r²SCAN run on Sn2AuSr (1 3 1) in Cmcm, no. 63, top layer Au, then Sn finished: isotropic surface stress f (tensile positive) = 1.1 N/m
r²SCAN run on NdZnSn in P63/mmc, (0001) surface, ending in half a plane of Nd over Sn finished: isotropic surface stress f (tensile positive) = -0.3 N/m
r²SCAN run on Ti4GeSi7 in P-1, (010) surface, ending in GeSi3 over 4 Ti finished: isotropic surface stress f (tensile positive) = 2.0 N/m
r²SCAN run on RhYSi (1 0 1) in Pnma, no. 62, top layer Y2Si, then Rh finished: isotropic surface stress f (tensile positive) = 1.4 N/m
r²SCAN run on Sn3Pd (1 0 0) in Cmce, no. 64, top layer 2 Sn, then Pd finished: isotropic surface stress f (tensile positive) = 1.9 N/m
r²SCAN run on Cr3Si-type SnMo3 (1 0 0), top layer a half layer of Mo, then Mo2Sn finished: isotropic surface stress f (tensile positive) = 3.1 N/m
r²SCAN+rVV10 run on C12H24MgO2 (1 1 1) in P-1, no. 2, top layer H (out of H6C3), then H, H2C (out of H8C5), H6C4 (out of H8C5), H, H5C3 (out of H6C3) and HO finished: isotropic surface stress f (tensile positive) = 0.0 N/m
r²SCAN run on La3Ni4Ga2 in C2/m, (100) surface, ending in half a plane of La over Ni finished: isotropic surface stress f (tensile positive) = 0.7 N/m
r²SCAN run on LaMg2Ni9 in R-3m, (10-11) surface, ending in half a plane of La over Ni finished: isotropic surface stress f (tensile positive) = 1.8 N/m
r²SCAN run on MoW3 (0 0 1) in P4/mmm, no. 123, top layer a half layer of WMo, then 2 W finished: isotropic surface stress f (tensile positive) = 2.4 N/m
r²SCAN run on GaPd2Ca2 (1 1 0) in C2/c, no. 15, top layer Ca, then Pd finished: isotropic surface stress f (tensile positive) = 1.1 N/m
r²SCAN+rVV10 run on ThAs (1 1 1) in Fm-3m, no. 225, top layer a half layer of Th, then As finished: isotropic surface stress f (tensile positive) = 0.3 N/m
r²SCAN run on Sn4Rh2La (1 0 1) in Pnma, no. 62, top layer Sn, then Sn, Sn and 2 La finished: isotropic surface stress f (tensile positive) = 2.1 N/m
r²SCAN run on Ba5In2Al2IrO13Cl in P63/mmc, (11-20) surface, ending in 4 O over Ba5In2Al2IrO5Cl finished: isotropic surface stress f (tensile positive) = 0.7 N/m
r²SCAN run on HfNi5 in F-43m, (110) surface, ending in half a plane of Ni over HfNi3 finished: isotropic surface stress f (tensile positive) = 2.0 N/m
r²SCAN run on Ga2FeZr6 (10-10) in P-62m, no. 189, top layer Zr, then Ga finished: isotropic surface stress f (tensile positive) = -0.4 N/m
r²SCAN run on RuTaP (2 1 0) in Pnma, no. 62, top layer P, then Ta finished: isotropic surface stress f (tensile positive) = 2.9 N/m
r²SCAN run on Mo2V5 (1 0 0) in C2/m, no. 12, top layer a half layer of V, then Mo, V and V finished: isotropic surface stress f (tensile positive) = 2.3 N/m
r²SCAN run on ZrAs (1 1 1) in Fm-3m, no. 225, top layer a half layer of Zr, then As finished: isotropic surface stress f (tensile positive) = -0.5 N/m
r²SCAN run on AlAgO2 (21-30) in P63/mmc, no. 194, top layer AgO2, then 2 Al finished: isotropic surface stress f (tensile positive) = 1.1 N/m
r²SCAN run on AgSbTeO6 (11-24) in P-31c, no. 163, top layer O, then AgSbTeO4 finished: isotropic surface stress f (tensile positive) = 0.4 N/m
r²SCAN run on Au2Y (1 0 1) in I4/mmm, no. 139, top layer Au, then Y finished: isotropic surface stress f (tensile positive) = 0.1 N/m
r²SCAN run on GaPd5P (1 0 0) in P4/mmm, no. 123, top layer a half layer of Pd2Ga, then Pd3P finished: isotropic surface stress f (tensile positive) = 1.2 N/m
r²SCAN run on Pt3Sr2O8 (0001) in R-3m, no. 166, top layer Sr, then 3 O finished: isotropic surface stress f (tensile positive) = -0.1 N/m